TiMoReS₆ (#156), fixed TiMoReSe₆ cell by LAK (remark: doubtful) -> density of states within about 0.2 eV of the Fermi level 0.351 states/eV per atom, spin polarisation near the Fermi level 40.76 %, largest spin moment on one atom 0.645 μB